We ran r²SCAN+D3(BJ) on In2B3N5 (I-4m2) (under an applied pressure of 2 GPa) and found that its lowest Γ-point phonon frequency excluding acoustic modes (imaginary reported as negative) is 33.72 1/cm.
We ran DFT-r2SCAN on the (0001) surface of ZrTe (P-6m2) (ending in half a plane of Te over Zr) and found that its surface relaxation Δz of the outer Te atoms (relative to the slab center, outward positive) is 0.00 angstrom.
We ran DFT-r2SCAN on Ir5Ru2Mn (I4/mmm) and found that its unscreened intraband plasma energy is 5.73 eV, its unscreened plasma energy (minimum over polarisation directions) is 4.26 eV, its plasmonic figure of merit −ε′/ε″ at 633 nm is 0.41, its solar absorptance αs (opaque) is 24 %, its luminous transmittance of a 10 nm thick film is 9 % and its width of the energy range where the principal components of Re ε differ in sign is 0.00 eV.
When a small hole polaron in chalcopyrite BeGeP2 is calculated with DFT-r2SCAN (remark: no self-trapped carrier was found), the EST is 0.00 eV.